With Stillinger-Weber (force field), we obtain for zinc blende ZnS (F4̄3m) a cell volume V (8 atoms) of 158.0 Å³ and a volume per atom of 19.75 Å³. With r2SCAN+D3(BJ)-ATM, we obtain for La₆As₃P (Cm) a cell volume (20 atoms) of 662.6 Å³.